Simulation summary

formula & symmetry & system & theory & remark & result \\
\hline
FrMnCl$_{3}$ & P6$_{3}$/mmc & - & HSE & - & computed min. direct gap 5.39 eV; computed E$_{gap}$ with SO coupling 5.34 eV \\
Hg$_{2}$As$_{3}$P & P2$_{1}$2$_{1}$2$_{1}$ & temperature: 300 & derived from AMSET without the carriers' screening of phonons (r²SCAN's bands fitted to HSE06's, with spin-orbit coupling), and from the phonons' Boltzmann equation (r²SCAN) & - & peak p-type ZT at 600 K with the lattice thermal conductivity scaled from 300 K 1.77 \\
KAg$_{3}$ZrS$_{4}$ & P$\bar{4}$3m & - & r²SCAN+rVV10 & - & energy above the hull (EAH) 75 meV per atom; E$_{coh}$ 4.07 eV per atom; ρ 4.01 g cm⁻³ \\
a-Al$_{0.4}$O$_{0.6}$ & - & Bi at the Al position, averaged over sites & HSE & this method missed its lab check; a learned potential made the glass & vertical CTL (+2 → +1) vs. VBM 2.74 eV; vertical trap depth below the conduction band edge for q = +2 → +1 2.70 eV; vertical CTL (+1 → 0) vs. VBM 2.76 eV; vertical trap depth below the conduction band edge for q = +1 → 0 2.68 eV; vertical CTL (-1 → 0) vs. VBM 3.05 eV; vertical trap depth below the conduction band edge for q = -1 → 0 2.42 eV \\
Ba$_{3}$Mg$_{2}$In$_{9}$ & Immm & - & r²SCAN & - & interband imaginary permittivity ε″ at 0.5 eV 58; interband imaginary permittivity ε″ at 0.75 eV 33; interband imaginary permittivity ε″ at 1 eV 30; interband imaginary permittivity ε″ at 1.25 eV 28; interband imaginary permittivity ε″ at 1.5 eV 36; interband imaginary permittivity ε″ at 2 eV 27 \\
CrTa2F12 & P-1 & - & HSE & - & ε$_{inf}$ 2.26; refractive index n 1.50; double refraction 0.006; below-gap reflectance 0.040; electronic contribution to the polarizability 14.3 Å³ per formula unit \\
Pb$_{4}$GeSe$_{2}$Te$_{3}$ & I4mm & - & r²SCAN+rVV10 & - & computed smallest direct gap 0.891 eV \\
Cs3GdP2S8 & P21 & - & r²SCAN+rVV10 & - & occupation n_5p per Cs atom 6.0; occupied Cs 5p band center relative to the valence band maximum -7.62 eV; occupation n_5d per Gd atom 1.8; occupation n_4f per Gd atom 7.1; occupied Gd 4f band center relative to the valence band maximum -4.56 eV; occupation n_3p per P atom 2.8 \\
ScSb5Se6Te3 & Cm & sheet, 1 layer & r²SCAN+rVV10 & doubtful & valence band maximum below the vacuum level 4.9 eV \\
Ba$_{5}$Ho$_{8}$Mn$_{4}$O$_{21}$ & I4/m & - & r²SCAN+U & - & Pugh ratio (K/G) 2.04; longitudinal sound velocity 5.21 km/s; shear-wave speed c$_{s}$ 2.84 km/s; Debye sound velocity v$_{D}$ 3.16 km/s; θ$_{D}$ 388 K; minimum lattice thermal conductivity κ$_{min}$ 1.0 W/(m K) \\
CeCoGa & C2/m & - & RPA on RPBE's orbitals, for PBEsol's lowest face & - & surface formation energy calculated within the random-phase approximation (RPA) 1.63 J m-2 \\
hexagonal NbB$_{2}$(0001)/cubic SrTiO$_{3}$(100) & - & - & r²SCAN+rVV10 & this method failed a lab check: work of separation & ideal work of separation 2.95 J m-2 \\
Rb2U3NpO12 & C2/m & - & r²SCAN+U & - & V/N 20 Å^3/atom \\
La$_{3}$Cu$_{4}$Ge$_{4}$ & Immm & - & r²SCAN & - & occupation n_5d per La atom 2.3; band center ε_5d − E$_{F}$ of occupied La states -2.49 eV; occupation n_4f per La atom 0.2; band center ε_4f − E$_{F}$ of occupied La states -1.67 eV; occupation n_3d per Cu atom 9.7; band center ε_3d − E$_{F}$ of occupied Cu states -2.87 eV \\
crystalline Zr gate electrode on amorphous HfO$_{2}$, with 2 O/nm² at the interface & - & - & r²SCAN with HSE06 band edges & a learned potential made the glass; doubtful & hole barrier height 4.318 eV \\
HfZrGe$_{2}$O$_{8}$ & I$\bar{4}$ & - & r²SCAN & - & minimum optical phonon frequency ω$_{min}$ at the Γ point (imaginary modes negative) 155.6 cm⁻¹; average κ$_{L}$ at 300 K 11.28 W/(m K); phonon thermal conductivity κ$_{ph}$ in the plane normal to c at 300 K 12.81 W/(m K); lattice thermal conductivity in the c direction at 300 K 8.214 W/(m K); mean phonon thermal conductivity κ$_{ph}$ at 300 K, excluding phonon-isotope scattering 11.42 W/(m K) \\